First-principles data

1. SrReO3 (C2/m), niobium-for-rhenium substitution, site fraction 1/6: DFT-HSE06 a-axis length 12.77 angstrom, b 5.765 angstrom, lattice parameter c 4.321 angstrom, average distance from the impurity site to the 5 nearest atoms 2.068 angstrom, atomic volume change ΔΩ/Ω0 1.333 %
2. Pb3Sn3S4Se2 (P3m1), uniaxial ε_[0001] = +2%, ε⊥ = 0: DFT-PBEsol lowest Γ-point phonon frequency excluding acoustic modes (imaginary reported as negative) 26.85 1/cm
3. CuCrF8 (P-1): r2SCAN+U+rVV10 enthalpy of formation -2.03 eV/atom
4. SrLaCu2Sb2 (P-3m1): DFT-PBEsol compression modulus 65 GPa
5. Ba3B2Ti3O12 (P-62m), (0001) biaxial strain, ε∥ = +1.6%, ε⊥ = 0: HISS calculated VBM–CBM gap 4.41 eV
6. ScGaS3 (Pnma), electrons: r2SCAN + SOC thermoelectric power (TEP) at 600 K with doping of 1e+18 per cubic centimetre -716 μV/K, thermoelectric power (TEP) at 600 K with doping of 1e+19 per cubic centimetre -518 μV/K, thermoelectric power (TEP) at 600 K with doping of 1e+20 per cubic centimetre -322 μV/K, thermoelectric power (TEP) at 600 K with doping of 1e+21 per cubic centimetre -138 μV/K
7. Y2NiGe4 (Amm2): DFT-r2SCAN resistivity × MFP, worst axis 34.8 ×10⁻¹⁶ Ω m²
8. RuCu2O5 (C2/m), neutral ruthenium antisite on the copper site (4-fold site), 32-atom simulation cell, with respect to the elemental phases: r2SCAN+D3(BJ) E_form -0.65 eV